At the r2SCAN+rVV10 level, Ba₂BiRhO₅ (barium bismuth rhodium oxide) (space group #46) shows a magnetic moment per formula unit of 0.00 μB.
At the r2SCAN level, the Pd-Sn-Bi compound PdSn₂Bi (space group #164) shows a total magnetic moment of 0.00 μB/formula unit.
According to PBEsol, the Co-Al-In compound Co₅Al₂In (space group #139) (remark: another spin order may be lower) has a magnetic moment of 4.6 μB/formula unit.
According to HSE03, the Fe-Pt-Zn compound FePt₄Zn (space group #123) (remark: another spin order may be lower) has a net moment per formula unit of 4.09 μB.
According to r2SCAN, Sr₂₃SnNb₄O₃₂ (strontium tin niobium oxide) (space group #8) has a total moment μ_tot of 0.00 μB per formula unit.
At the PBEsol level, CCr₃N₄Ta₂ (space group #38) shows a total spin moment per formula unit of 0.40 μB.
At the r2SCAN+rVV10 level, beta-lithium orthovanadate shows a magnetic moment per formula unit of 0.00 μB.
According to r2SCAN, the Ti-Fe-Rh-Ga compound TiFeRhGa (space group #216) has a magnetic moment of 0.00 μB/formula unit.
At the r2SCAN level, Pt₃Bi₂Se₂ (platinum bismuth selenide) (space group #199) shows a total magnetization per formula unit of 0.00 μ_B.
According to r2SCAN, the Ni-Be compound NiBe₆ (space group #148) has a net moment per formula unit of 0.00 μB.
At the PBEsol level, Pd₂Te₃ (palladium telluride) (space group #167) shows a magnetic moment of 0.00 μB/formula unit.
According to PBE, FePt2Ag (space group C2/m) (remark: another spin order may be lower) has a magnetic moment of 3.97 μB per formula unit.
At the r2SCAN+rVV10 level, WVTe₄ (tungsten vanadium telluride) (space group #160) (remark: another spin order may be lower) shows a magnetic moment of 1.00 μB per formula unit.
According to r2SCAN, CuNbS₂ (copper niobium sulfide) (space group #194) has a total magnetic moment of 0.00 μB/formula unit.
According to r2SCAN+rVV10, RuIrTaSe₆ (ruthenium iridium tantalum selenide) (space group #62) has a total magnetization per formula unit of 0.00 μ_B.
At the r2SCAN level, K₂MgCrF₇ (potassium magnesium chromium fluoride) (space group #74) (remark: another spin order may be lower) shows a net magnetic moment of 3.00 μB per formula unit.
At the r2SCAN level, KTb3Cu8Si8 (space group P4/mmm) (remark: 4f moments left out) shows a magnetic moment of 0.00 μB/formula unit.
According to r2SCAN, CeRhSi₂ (cerium rhodium silicide) (space group #63) has a magnetic moment of 0.00 μB/formula unit.
At the r2SCAN+rVV10 level, Sr₂CePaP₄ (strontium cerium protactinium phosphide) (space group #10) shows a net moment per formula unit of 0.92 μB.
At the r2SCAN level, PdP (palladium phosphide) (space group #194) shows a magnetic moment of 0.00 μB per formula unit.
According to r2SCAN+rVV10, KInSb (space group P-3m1) has a net moment per formula unit of 0.00 μB.
At the BEEF-vdW level, pyrite-type manganese ditelluride (space group #205) (remark: in its own antiferromagnetic order) shows a net magnetic moment of 0.00 μB/formula unit.
According to r2SCAN, Zn3InP3 (space group P42/nmc) has a magnetic moment of 0.00 μB per formula unit.
At the r2SCAN level, Y2AgS (space group Cmcm) shows a total spin moment of 0.00 μB per formula unit.